Simulation summary

Al2CaC2 (P-3m1, No. 164) by DFT-r2SCAN => high-frequency dielectric constant ε_∞ (r2SCAN) 7.98
KErW2O8 (C2/c) by DFT-r2SCAN => high-frequency dielectric constant ε_∞ (r2SCAN) 4.08
Sn9Cd11Li18AsHS39 (P1, No. 1) by DFT-r2SCAN => high-frequency dielectric constant ε_∞ (r2SCAN) 4.63
TaAg3Se4 (P-43m, No. 215) by DFT-r2SCAN => high-frequency dielectric constant ε_∞ (r2SCAN) 4.97
ordered Ga0.5Al0.5Te (R3m, No. 160) by DFT-r2SCAN => high-frequency dielectric constant ε_∞ (r2SCAN) 7.78